La₄GeTe₂Se (P2/m) / r2SCAN+rVV10 / cell volume per atom 31.6 Å3/atom